DFT results

PBE+D3(BJ) run on CdMnAsCl [P-6m2] finished: volume of the conventional unit cell = 98.31 Å³, number of formula units Z = 1
HSE06+D3 run on rhombohedral MgAl2Se4 [R-3m] finished: volume of the conventional unit cell (hexagonal axes, 21 atoms) = 481.7 Å³
HSE06 run on trigonal ErAgTe2 [P3m1] finished: volume of the conventional unit cell = 126.3 Å³, number of atoms in the cell = 4
LDA run on monoclinic Na6ZnSb2 [C2/m] finished: volume of the conventional unit cell = 467.8 Å³, number of formula units Z = 2
PBEsol run on orthorhombic ScHfAu4Si2 [Amm2] finished: volume of the conventional unit cell = 273.8 Å³, number of formula units Z = 2, volume per atom = 17.11 Å³
MS-PBEl run on tetragonal FeZr2Ga2 [P4/mbm] finished: volume of the conventional unit cell (Z = 2) = 175.4 Å³
optB88-vdW run on M-type LuTaO4 finished: volume of the conventional unit cell = 290.3 Å³, number of formula units Z = 4, volume per atom = 12.10 Å³
r2SCAN+U+rVV10 run on Na3MoCl6 [P-31c] finished: volume of the conventional unit cell (20 atoms) = 487.8 Å³, volume per atom = 24.39 Å³